Simulation summary

Ga2In3P3Sb2 in #160 by DFT-HSE06 → cell volume V (hexagonal axes) 809.2 Å³, number of formula units Z 3
Hf2Zr4GaSb2 in Amm2 by BEEF-vdW → cell volume V 393.5 Å³, number of atoms in the cell 18, volume per atom 21.86 Å³